[r2SCAN meta-GGA] tetragonal CuMnTi2 in P4/mmm: cell volume V = 57.52 Å³, number of atoms in the cell = 4
[r2SCAN meta-GGA] orthorhombic V2ZnO6 in Pbcn: cell volume V (36 atoms) = 361.1 Å³
[r2SCAN meta-GGA] trigonal HfBaN2O8 in P-3m1: cell volume V = 160.1 Å³, number of atoms in the cell = 12, volume per atom = 13.34 Å³
[PET-OMAD-S (machine-learned potential)] BeSiP2 in I-42d: cell volume V (16 atoms) = 263.9 Å³, volume per atom = 16.49 Å³
[DFT (PBE)] orthorhombic Hg2CdZnS3Se in Pmm2: cell volume V = 205.8 Å³, number of formula units Z = 1
[r2SCAN meta-GGA] orthorhombic Al2HfSc in Cmmm: cell volume V = 151.4 Å³, number of atoms in the cell = 8, volume per atom = 18.92 Å³
[r2SCAN meta-GGA] rhombohedral Cr2V3C2N3 in R3m: cell volume V (hexagonal axes, 30 atoms) = 269.9 Å³
[HSE06 hybrid DFT] trigonal Sc4Sb2SiP in P-3m1: cell volume V = 178.6 Å³, number of formula units Z = 1
[r2SCAN meta-GGA] Zr7S12 in P-1: cell volume V (38 atoms) = 839.8 Å³
[r2SCAN meta-GGA] FeAlGe in I4mm: cell volume V = 78.42 Å³, number of atoms in the cell = 6, volume per atom = 13.07 Å³
[r2SCAN meta-GGA] Er3Ni3Cu in Cmcm: cell volume V (28 atoms) = 494.5 Å³
[r²SCAN+SOC] orthorhombic Cu4CdCaO6 in Pmm2: cell volume V = 143.8 Å³, number of atoms in the cell = 12